First-principles data

Ba2PtP2 (Cmc21)
functional: GGA-PBE
theoretical band gap: 0.1 eV